Crystal & Symmetry & Theory & Remark & Result \\
\hline
CaAu$_{4}$Al$_{2}$ & I4/mmm, No. 139 & r2SCAN & - & volume of the conventional unit cell (14 atoms) 255.4 Å³ \\
La$_{2}$SnSe$_{4}$ & C2/m, No. 12 & r2SCAN & - & volume of the conventional unit cell 459.4 Å³; number of atoms in the cell 14; volume per atom 32.81 Å³ \\
VTaO4 & P-4m2 & PBEsol & - & volume of the conventional unit cell 58.84 Å³; number of atoms in the cell 6 \\
hawleyite (cadmium(II) sulfide) & - & PBEsol+D3(BJ) & - & volume of the conventional unit cell (Z = 4) 191.6 Å³; volume per atom 23.95 Å³ \\
orthorhombic strontium metaplumbate & - & r2SCAN & - & volume of the conventional unit cell 296.0 Å³; number of atoms in the cell 20 \\
Tl$_{4}$Nb$_{2}$S$_{11}$ & P$\bar{1}$, No. 2 & MS2 & - & volume of the conventional unit cell 896.6 Å³; number of atoms in the cell 34 \\
Al$_{4}$Sb$_{3}$Se & Cmmm, No. 65 & PBEsol & - & volume of the conventional unit cell 356.1 Å³; number of atoms in the cell 16 \\
Ti2Rh & I4/mmm & PET-OMat-S (machine-learned potential) & - & volume of the conventional unit cell (Z = 2) 92.67 Å³; volume per atom 15.45 Å³ \\
Al$_{5}$Ga & C2, No. 5 & r2SCAN & - & volume of the conventional unit cell (Z = 4) 548.1 Å³ \\
stannous sulfide & P3m1, No. 156 & r²SCAN+rVV10 & - & volume of the conventional unit cell (2 atoms) 55.33 Å³ \\
Eu$_{4}$Zn$_{7}$CuGa$_{8}$ & I$\bar{4}$2m, No. 121 & r2SCAN & not the ground state & volume of the conventional unit cell 760.6 Å³; number of atoms in the cell 40; volume per atom 19.02 Å³ \\
RbS2 & C2 & r²SCAN+rVV10 & - & volume of the conventional unit cell 354.5 Å³; number of formula units Z 4; volume per atom 29.54 Å³ \\
iron sesquisulfide & R$\bar{3}$c, No. 167 & PBE & - & volume of the conventional unit cell (hexagonal axes, 30 atoms) 412.8 Å³ \\
BaNiS$_{2}$ & I2$_{1}$2$_{1}$2$_{1}$, No. 24 & HSE06 & - & volume of the conventional unit cell (16 atoms) 381.9 Å³ \\
Sc$_{2}$MgNi$_{2}$ & P4/mbm, No. 127 & PBE & - & volume of the conventional unit cell (Z = 2) 173.7 Å³; volume per atom 17.37 Å³ \\
rhombohedral barium titanium oxide & - & r2SCAN & - & volume of the conventional unit cell (hexagonal axes) 195.4 Å³; number of atoms in the cell 15 \\
ZrSiSe$_{4}$ & C2/m, No. 12 & r²SCAN+rVV10 & - & volume of the conventional unit cell 630.2 Å³; number of atoms in the cell 24 \\
TiPtS3O & Cm & r2SCAN & - & volume of the conventional unit cell (24 atoms) 440.4 Å³ \\
InGa$_{2}$P$_{2}$Sb & Cm, No. 8 & r2SCAN & - & volume of the conventional unit cell (24 atoms) 590.4 Å³; volume per atom 24.60 Å³ \\
HfTi$_{2}$SnC$_{4}$ & P3m1, No. 156 & r2SCAN & - & volume of the conventional unit cell 114.8 Å³; number of formula units Z 1 \\
Ca$_{3}$Pd$_{2}$ & Immm, No. 71 & MS0 & - & volume of the conventional unit cell (Z = 2) 261.4 Å³ \\
Na$_{3}$Hg$_{2}$ & P4/mbm, No. 127 & PET-OMAD-S (machine-learned potential) & - & volume of the conventional unit cell (10 atoms) 276.4 Å³ \\
ZrWN & P3m1, No. 156 & WC & - & volume of the conventional unit cell 41.42 Å³; number of atoms in the cell 3 \\
Ca$_{2}$Ta$_{4}$C$_{5}$ & P$\bar{3}$m1, No. 164 & r2SCAN & - & volume of the conventional unit cell (Z = 1) 150.5 Å³ \\
ScInS2 & P21/m & r²SCAN+rVV10 & - & volume of the conventional unit cell (8 atoms) 187.3 Å³ \\
CrFeH & Pmma, No. 51 & r2SCAN & - & volume of the conventional unit cell (6 atoms) 46.11 Å³ \\
Rb$_{2}$HgH$_{4}$ & Fddd, No. 70 & r²SCANh & - & volume of the conventional unit cell (56 atoms) 1229 Å³ \\
PbSi$_{7}$ & R3, No. 146 & LDA & - & volume of the conventional unit cell (hexagonal axes) 464.2 Å³; number of atoms in the cell 24 \\
TiCrP & P$\bar{6}$2m, No. 189 & PBEsol & - & volume of the conventional unit cell (9 atoms) 111.6 Å³ \\
indium monoantimonide & Pa$\bar{3}$, No. 205 & r2SCAN & - & volume of the conventional unit cell (Z = 8) 512.9 Å³ \\
MgHgTe$_{2}$ & P$\bar{4}$m2, No. 115 & HSE06 & - & volume of the conventional unit cell 138.1 Å³; number of atoms in the cell 4 \\
NiAs-type titanium monosulphide & - & PBEsol & - & volume of the conventional unit cell (Z = 2) 57.07 Å³ \\